DFT results

When Ru₁₆MgBa₇O₄₈ (P31m, No. 157) is calculated with r2SCAN meta-GGA, the volume of the unit cell is 1066 Å³, the number of formula units Z is 1 and the volume per atom is 14.81 Å³.
When Hf3IrAu2Al3 (P-62m) is calculated with MS0, the unit cell volume is 157.1 Å³ and the number of formula units Z is 1.
When In2AgAu3Sn3 (P3m1) is calculated with PET-OMat-S (machine-learned potential), the unit cell volume is 220.4 Å³ and the number of atoms in the cell is 9.
When NiIrO₄ (I4₁md, No. 109) is calculated with r2SCAN meta-GGA (remark: doubtful), the unit cell volume is 237.5 Å³, the number of atoms in the cell is 24 and the volume per atom is 9.897 Å³.
We ran SevenNet-0 (machine-learned potential) on AlLuH₄F₂ (I4/mmm, No. 139) and found that its cell volume (Z = 2) is 226.0 Å³.
We ran r2SCAN meta-GGA on VFe2Al (Fm-3m) and found that its unit cell volume is 181.1 Å³, its number of formula units Z is 4 and its volume per atom is 11.32 Å³.
We ran PET-OMAD-S (machine-learned potential) on AlAgPd₂ (P4/mmm, No. 123) and found that its conventional cell volume is 58.91 Å³ and its number of formula units Z is 1.
We ran r2SCAN meta-GGA on InScCs₂Br₆ (R3̄, No. 148) and found that its unit-cell volume (hexagonal axes, 30 atoms) is 1146 Å³.
When ZnRh₂Y₂ (C2/c, No. 15) is calculated with r²SCAN+rVV10, the unit-cell volume is 392.7 Å³, the number of atoms in the cell is 20 and the volume per atom is 19.64 Å³.
When VO₂(B) is calculated with HSE06 hybrid DFT, the unit-cell volume (Z = 8) is 271.0 Å³.
When HgCdSTe (Cm, No. 8) is calculated with DFT-LDA, the cell volume V is 460.8 Å³, the number of atoms in the cell is 16 and the volume per atom is 28.80 Å³.
We ran DFT (PBEsol) on Ta₂LiRbO₆ (Pmm2, No. 25) and found that its unit cell volume is 127.6 Å³ and its number of formula units Z is 1.
When In2Al6As6BiSb (Cm) is calculated with HSE06 hybrid DFT, the unit cell volume (Z = 2) is 833.2 Å³ and the volume per atom is 26.04 Å³.
When ZnCa₂N₂ (I4/mmm, No. 139) is calculated with r2SCAN meta-GGA, the volume of the unit cell (Z = 2) is 159.5 Å³.
We ran DFT (PBEsol) on Ba₂HFBr₂ (P4̄m2, No. 115) and found that its unit cell volume is 145.5 Å³, its number of atoms in the cell is 6 and its volume per atom is 24.25 Å³.
When Cd2YSnN (P4/mmm) is calculated with DFT (PBEsol), the cell volume V (Z = 1) is 99.01 Å³.
We ran r2SCAN meta-GGA on Zn₁₁Mg₆As₂Te₁₄ (Fmm2, No. 42) and found that its unit-cell volume (Z = 4) is 3845 Å³.
When ZnN (F-43m) is calculated with rSCAN, the unit cell volume (Z = 4) is 92.39 Å³.
We ran MS1 on SnBa₂S₄ (P2₁/m, No. 11) and found that its unit cell volume (14 atoms) is 430.3 Å³.
When Zn₂SeS (P4̄m2, No. 115) is calculated with r2SCAN meta-GGA, the unit-cell volume is 84.40 Å³ and the number of atoms in the cell is 4.
When Pd₈MnAs₂ (Cm, No. 8) is calculated with r2SCAN meta-GGA, the cell volume V (22 atoms) is 340.1 Å³.
We ran r2SCAN meta-GGA on D022 Al₃Mo and found that its cell volume V (Z = 2) is 119.0 Å³ and its volume per atom is 14.87 Å³.
We ran HSE06+D3 on CSe₂ (Pbcn, No. 60) and found that its unit cell volume (12 atoms) is 406.9 Å³ and its volume per atom is 33.91 Å³.
We ran r2SCAN meta-GGA on CsMgH3 (R-3m) and found that its unit cell volume (hexagonal axes, 45 atoms) is 748.3 Å³.
When BaPt3Ag2 (P6/mmm) is calculated with r2SCAN meta-GGA, the unit cell volume (6 atoms) is 121.2 Å³.
When LaB₆ (Pm3̄m, No. 221) is calculated with WC, the unit-cell volume (Z = 1) is 70.54 Å³ and the volume per atom is 10.08 Å³.
When TiZr₇Ba₈O₂₄ (P4mm, No. 99) is calculated with r²SCAN0, the volume of the conventional unit cell is 575.2 Å³ and the number of formula units Z is 1.
We ran r2SCAN meta-GGA on PtPdMg₆ (P4/mmm, No. 123) and found that its conventional cell volume is 141.2 Å³ and its number of formula units Z is 1.
When BaCaHf2O6 (I-42m) is calculated with DFT (PBE), the cell volume V is 280.3 Å³ and the number of formula units Z is 2.
We ran HSE06+D3(BJ) on C4H9N7 (P21/m) and found that its unit cell volume (Z = 2) is 366.4 Å³.
When CaO4Br2 (Ccce) is calculated with MACE-MPA-0+D3(BJ) (machine-learned potential), the volume of the unit cell (Z = 4) is 479.2 Å³.
We ran r²SCAN+D3(BJ) on C₁₂H₃₂N₂O₉ (C2, No. 5) and found that its unit cell volume is 863.0 Å³ and its number of atoms in the cell is 110.